Task: estimate the r²SCAN+rVV10 result for AgBr6Ir [C2/m].
Answer: unit cell volume (Z = 2) 473.3 Å³

Task: estimate the PBE result for Hg2SSe [P-4m2].
Answer: unit cell volume (4 atoms) 115.5 Å³

Task: estimate the r²SCAN result for GeO4Pb [I-4m2].
Answer: cell volume (Z = 2) 157.1 Å³ and volume per atom 13.09 Å³

Task: estimate the r²SCAN result for AgAlO2 [P63/mmc].
Answer: volume of the unit cell (8 atoms) 88.06 Å³

Task: estimate the MACE-MPA-0 (machine-learned potential) result for Co3Ni2O8 [C2/m].
Answer: unit cell volume (26 atoms) 250.2 Å³

Task: estimate the r²SCAN result for IrNbOs2 [P4/mmm].
Answer: unit cell volume 59.40 Å³ and number of atoms in the cell 4

Q: What does PBEsol give for Ag2ScZn [Cmcm]?
A: The unit cell volume is 275.2 Å³, the number of formula units Z is 4 and the volume per atom is 17.20 Å³.

Task: estimate the PET-OMat-S (machine-learned potential) result for AlAsGa3P2Sb [Pmm2].
Answer: cell volume 189.1 Å³ and number of formula units Z 1

Q: What does r²SCAN give for La4O6Sr [C2/m]?
A: The cell volume V (22 atoms) is 404.1 Å³.

Q: What does PBE+D3 give for CuGaO2 [P3m1]?
A: The unit cell volume (Z = 1) is 49.15 Å³.

Q: What does r²SCAN+rVV10 give for KLaO4V [P4/nmm]?
A: The unit-cell volume is 191.2 Å³ and the number of atoms in the cell is 14.

Q: What does r²SCAN give for Na2O6SbTa [P21/m]?
A: The cell volume V is 230.2 Å³ and the number of atoms in the cell is 20.

Task: estimate the PET-OMat-S (machine-learned potential) result for NbRuAgAl [I-4m2].
Answer: unit-cell volume 128.8 Å³, number of formula units Z 2 and volume per atom 16.10 Å³

Q: What does HSE06 give for PdV [P4/nmm]?
A: The unit-cell volume is 56.02 Å³ and the number of formula units Z is 2.

Task: estimate the rVV10 result for CoZnI3Br [P1].
Answer: unit-cell volume 210.8 Å³ and number of atoms in the cell 6

Q: What does r²SCAN give for A15 SiTa3?
A: The cell volume V is 132.5 Å³, the number of formula units Z is 2 and the volume per atom is 16.56 Å³.

Task: estimate the PBE result for Na2O4W [Fddd].
Answer: unit cell volume (56 atoms) 898.2 Å³ and volume per atom 16.04 Å³

Task: estimate the r²SCAN+rVV10 result for Pb3Y [Pm-3m].
Answer: unit cell volume (Z = 1) 112.6 Å³ and volume per atom 28.15 Å³

Task: estimate the HSE06 result for AlCOSc [R-3m].
Answer: unit cell volume (hexagonal axes, Z = 6) 277.2 Å³

Q: What does r²SCAN+rVV10 give for BiHf2KO6 [R3]?
A: The volume of the conventional unit cell (hexagonal axes) is 416.4 Å³ and the number of formula units Z is 3.

Task: estimate the r²SCAN+U+rVV10 result for Mn2O5Sn2 [Pc].
Answer: conventional cell volume (Z = 4) 483.5 Å³

Q: What does PBE+D3 give for Ga2SSe [P-3m1]?
A: The unit cell volume is 189.7 Å³ and the number of formula units Z is 2.

Task: estimate the PET-MAD-S 1.6 (machine-learned potential) result for KRhTe2 [P-3m1].
Answer: unit cell volume 112.1 Å³, number of atoms in the cell 4 and volume per atom 28.01 Å³

Task: estimate the EAM (force field) result for Cu6PdPt5 [P2/m].
Answer: cell volume 154.0 Å³, number of formula units Z 1 and volume per atom 12.83 Å³

Q: What does r²SCAN give for Cr4MgMnSe8 [F-43m]?
A: The cell volume V (Z = 4) is 1221 Å³ and the volume per atom is 21.80 Å³.

Q: What does HSE06 give for HfLa2O6Zn [P21/c]?
A: The cell volume V is 265.6 Å³, the number of formula units Z is 2 and the volume per atom is 13.28 Å³.

Task: estimate the rVV10 result for La2Y2TeSe3At4 [Cm].
Answer: unit cell volume 921.6 Å³ and number of atoms in the cell 24

Task: estimate the OFR2 result for CrMoIr2 [P2/m].
Answer: unit cell volume (Z = 2) 109.6 Å³ and volume per atom 13.70 Å³

Task: estimate the r²SCAN+U result for F2Ni [Pbcn].
Answer: volume of the conventional unit cell (12 atoms) 131.4 Å³

Q: What does MACE-MPA-0 (machine-learned potential) give for CaSe3Sr2 [P-3m1]?
A: The cell volume V (Z = 1) is 178.1 Å³.

Q: What does PET-OMat-S (machine-learned potential) give for Mo2Nb2W3 [C2/m]?
A: The unit cell volume (Z = 2) is 232.1 Å³.

Q: What does r²SCAN give for Ag3Ge3P6Sn2 [I-43m]?
A: The cell volume V (Z = 4) is 1172 Å³.